With r2SCAN+rVV10, we obtain for ScAlBN3 (P3m1) a cell volume V of 60.94 Å³ and a number of atoms in the cell of 6. With r2SCAN, we obtain for Mn2Ta2O7 (C2/m) (remark: not the ground state) a cell volume V (Z = 2) of 312.1 Å³. Calculations on ZrAuGa (P63/mmc) with PBEsol yield a cell volume V of 106.3 Å³ and a number of formula units Z of 2. Calculations on In4Bi3Sb (I4mm) with HISS (remark: doubtful: it relaxed to a cell whose proportions differ from the given one's by over 8%) yield a cell volume V (Z = 2) of 488.5 Å³ and a volume per atom of 30.53 Å³. Calculations on PtNiSi (P42/mmc) with LDA yield a cell volume V (Z = 2) of 81.81 Å³ and a volume per atom of 13.63 Å³. Calculations on Li16Fe8CrB7O32 (P1) with r2SCAN+U yield a cell volume V (Z = 1) of 615.0 Å³. With r2SCAN, we obtain for Ba3Pd3In (Cmcm) a cell volume V of 821.8 Å³, a number of atoms in the cell of 28 and a volume per atom of 29.35 Å³. Calculations on SrCdGeTe4 (P-42m) with PET-OMat-S+D3(BJ) (machine-learned potential) yield a cell volume V (Z = 2) of 459.5 Å³ and a volume per atom of 32.82 Å³.